{"compound": "CaIrO3-type MgGeO3", "system": "O_i", "method": "r²SCAN, against HSE06's band edges", "E_C − E_D [eV]": 3.29, "acceptor ionization energy [eV]": 4.28, "depth of the deepest CTL from the closest band edge [eV]": 1.44}
{"compound": "InHg2AgS4", "space_group": "Cm, No. 8", "system": "Cr_In", "method": "r²SCAN+rVV10, against HSE06's band edges", "E_C − E_D [eV]": 0.26, "depth of the deepest CTL from the closest band edge [eV]": 0.26, "photon energy ħω_max at the maximum of the defect emission band [eV]": 0.21, "classical capture barrier height in the configuration coordinate diagram [eV]": 0.05}
{"compound": "HgAg2GeTe2S2", "space_group": "C2, No. 5", "system": "As_S", "method": "r²SCAN+rVV10, against HSE06's band edges", "E_C − E_D [eV]": 0.62, "acceptor ionization energy [eV]": 0.56, "depth of the deepest CTL from the closest band edge [eV]": 0.30, "photon energy ħω_max at the maximum of the defect emission band [eV]": 0.38, "classical capture barrier height in the configuration coordinate diagram [eV]": 0.19}
{"compound": "Ba2TiO4", "space_group": "P21/c", "system": "interstitial Na", "method": "r²SCAN, against HSE06's band edges", "E_C − E_D [eV]": 1.03, "depth of the deepest CTL from the closest band edge [eV]": 1.03}
{"compound": "GaCaGeN3", "space_group": "Cc, No. 9", "system": "Cu_Ga", "method": "r²SCAN, against HSE06's band edges", "E_C − E_D [eV]": 3.04, "acceptor ionization energy [eV]": 1.57, "deepest-level depth for Cu [eV]": 1.57}
{"compound": "CdCu2SiTe4", "space_group": "I-4, No. 82", "system": "H_i", "method": "r²SCAN, against HSE06's band edges", "E_C − E_D [eV]": 0.80, "acceptor ionization energy [eV]": 0.41, "depth of the deepest CTL from the closest band edge [eV]": 0.41, "H⁺ interstitial formation energy at the valence band edge [eV]": 1.35}
{"compound": "chalcopyrite SnBeP2", "system": "Sn_P", "method": "r²SCAN, against HSE06's band edges", "E_C − E_D [eV]": 1.25, "acceptor ionization energy [eV]": 0.90, "depth of the deepest CTL from the closest band edge [eV]": 0.74}
{"compound": "Ge3N4", "space_group": "P31c, No. 159", "system": "Mn_Ge", "method": "r²SCAN, against HSE06's band edges", "E_C − E_D [eV]": 2.43, "acceptor ionization energy [eV]": 2.22, "depth of the deepest CTL from the closest band edge [eV]": 1.57, "photon energy ħω_max at the maximum of the defect emission band [eV]": 1.57, "classical capture barrier height in the configuration coordinate diagram [eV]": 0.95}
{"compound": "Cu3K3P2", "space_group": "R-3m, No. 166", "system": "H_i", "method": "r²SCAN+rVV10, against HSE06's band edges", "E_C − E_D [eV]": 0.82, "acceptor ionization energy [eV]": 1.54, "depth of the deepest CTL from the closest band edge [eV]": 0.82}
{"compound": "LaP7", "space_group": "P21/c, No. 14", "system": "Ge_P", "method": "r²SCAN, against HSE06's band edges", "E_C − E_D [eV]": 1.12, "acceptor ionization energy [eV]": 0.43, "depth of the deepest CTL from the closest band edge [eV]": 0.43, "photon energy ħω_max at the maximum of the defect emission band [eV]": 0.84, "classical capture barrier height in the configuration coordinate diagram [eV]": 1.02}
{"compound": "ordered Mg0.75Cd0.25S", "space_group": "P-43m, No. 215", "system": "As_S", "method": "r²SCAN, against HSE06's band edges", "E_C − E_D [eV]": 2.72, "acceptor ionization energy [eV]": 1.89, "depth of the deepest CTL from the closest band edge [eV]": 1.88, "photon energy ħω_max at the maximum of the defect emission band [eV]": 1.40, "classical capture barrier height in the configuration coordinate diagram [eV]": 0.99}
{"compound": "Bi4GeSe7", "space_group": "P-3m1, No. 164", "system": "Cu_i", "method": "a hydrogen-like model (on r²SCAN+rVV10's band mass)", "remark": "a hydrogen-like estimate", "E_C − E_D [eV]": 0.00, "depth of the deepest CTL from the closest band edge [eV]": 0.00}